compound; symmetry; system; method; result
MoZrTaP₃; R3; -; PET-OMAD-S (machine-learned potential); "shear modulus (Hill average) 108.2 GPa; Young's modulus (Hill average) 270.6 GPa; elastic constant C11 251.4 GPa; elastic constant C12 104.2 GPa; elastic constant C13 146.3 GPa; elastic constant C33 385.5 GPa"
Rh₃Mn₂Cd; P4/mmm; -; PET-OMat-S (machine-learned potential); "shear modulus (Hill average) 62.34 GPa; Young's modulus (Hill average) 163.8 GPa; elastic constant C11 210.4 GPa; elastic constant C12 109.7 GPa; elastic constant C13 122.4 GPa; elastic constant C33 189.4 GPa"
Al₂MgTe₄; Ama2; on the lattice of MgGa2Te4; r²SCAN; "shear modulus (Hill average) 16.31 GPa; Young's modulus (Hill average) 41.59 GPa; Poisson's ratio (Hill average) 0.275; longitudinal speed of sound in a polycrystal 3.507 km/s; transverse speed of sound in a polycrystal 1.954 km/s"
Be2Zn4Se2TeS3; Cm; -; PET-OMat-S (machine-learned potential); "shear modulus (Hill average) 34.01 GPa; Young's modulus (Hill average) 86.61 GPa; highest zone-centre vibration of the computed cell 514.8 cm⁻¹; energy of mixing from BeZn2SeTe2 and BeZn2SeS2 in the P3m1 structure 3.792 meV/atom; Poisson's ratio (Hill average) 0.273; longitudinal speed of sound in a polycrystal 4.967 km/s"
CoInAl4; Pm; -; MACE-MPA-0 (machine-learned potential); "shear modulus (Hill average) 26.98 GPa; Young's modulus (Hill average) 70.51 GPa; Poisson's ratio (Hill average) 0.307; longitudinal speed of sound in a polycrystal 4.637 km/s; transverse speed of sound in a polycrystal 2.448 km/s; elastic Debye temperature 314.9 K"
ordered Mg₃Si₀.₅Ge₁.₅; Immm; -; SevenNet-l3i5 (machine-learned potential); "shear modulus (Hill average) 12.68 GPa; Young's modulus (Hill average) 35.17 GPa; highest zone-centre vibration of the computed cell 353.0 cm⁻¹; energy relative to the Amm2 order -6.316 meV/atom; Poisson's ratio (Hill average) 0.387; longitudinal speed of sound in a polycrystal 4.582 km/s"
Bi₂Ba; Fd3̄m; -; MACE-MPA-0 (machine-learned potential); "shear modulus (Hill average) 4.93 GPa; Young's modulus (Hill average) 14.11 GPa; energy relative to the P21/m structure 73.44 meV/atom; Poisson's ratio (Hill average) 0.430; longitudinal speed of sound in a polycrystal 2.210 km/s; transverse speed of sound in a polycrystal 0.774 km/s"
Cd₆PtSr; P4/mmm; -; MACE-MPA-0 (machine-learned potential); "shear modulus (Hill average) 10.60 GPa; Young's modulus (Hill average) 29.03 GPa; elastic constant C11 47.94 GPa; elastic constant C12 29.01 GPa; elastic constant C13 32.36 GPa; elastic constant C33 53.34 GPa"
Pb₂AuPdY₄; P1̄; 2 + 2 superlattice; PET-OMAD-S (machine-learned potential); "shear modulus (Hill average) 28.84 GPa; Young's modulus (Hill average) 75.93 GPa; Poisson's ratio (Hill average) 0.316; longitudinal speed of sound in a polycrystal 3.486 km/s; transverse speed of sound in a polycrystal 1.808 km/s; elastic Debye temperature 205.3 K"
Ni₁₂Co₂Mn; C2/m; -; MEAM (force field); "shear modulus (Hill average) 87.79 GPa; Young's modulus (Hill average) 228.4 GPa; highest zone-centre vibration of the computed cell 299.6 cm⁻¹; energy of mixing from CoNi4 and MnNi4 in the R-3m structure -9.404 meV/atom; Poisson's ratio (Hill average) 0.301; longitudinal speed of sound in a polycrystal 5.909 km/s"
ZnSrO₂; P3₁21; -; rigid-ion Morse (force field); "shear modulus (Hill average) 25.77 GPa; Young's modulus (Hill average) 70.32 GPa; elastic constant C11 131.7 GPa; elastic constant C12 82.36 GPa; elastic constant C13 64.42 GPa; elastic constant C33 104.5 GPa"
La2Ni2Sn2SiGe; Amm2; 1 + 1 superlattice; PET-OMat-S (machine-learned potential); "shear modulus (Hill average) 27.32 GPa; Young's modulus (Hill average) 73.64 GPa; highest zone-centre vibration of the computed cell 280.1 cm⁻¹; Poisson's ratio (Hill average) 0.348; longitudinal speed of sound in a polycrystal 4.052 km/s; transverse speed of sound in a polycrystal 1.957 km/s"
Mg2Sn2GeO8; C2; -; PBEsol; "shear modulus (Hill average) 54.73 GPa; Young's modulus (Hill average) 144.1 GPa; highest zone-centre vibration of the computed cell 678.2 cm⁻¹; energy of mixing from Mg2Ge3O8 and Mg2Sn3O8 in the C2/m structure 15.95 meV/atom; Poisson's ratio (Hill average) 0.317; longitudinal speed of sound in a polycrystal 6.225 km/s"
AgTlGeF6; P312; -; SevenNet-0 (machine-learned potential); "shear modulus (Hill average) 4.61 GPa; Young's modulus (Hill average) 12.88 GPa; elastic constant C11 39.00 GPa; elastic constant C12 32.47 GPa; elastic constant C13 12.33 GPa; elastic constant C33 20.09 GPa"
WTaCr₂N₄; P3; -; PET-OMat-S (machine-learned potential); "shear modulus (Hill average) 46.18 GPa; Young's modulus (Hill average) 127.9 GPa; highest zone-centre vibration of the computed cell 700.7 cm⁻¹; energy relative to the P3m1 order -0.585 meV/atom; Poisson's ratio (Hill average) 0.384; longitudinal speed of sound in a polycrystal 5.093 km/s"
CdPb4Se5; I4/mmm; -; PBEsol; "shear modulus (Hill average) 26.99 GPa; Young's modulus (Hill average) 69.14 GPa; elastic constant C11 87.33 GPa; elastic constant C12 52.36 GPa; elastic constant C13 16.06 GPa"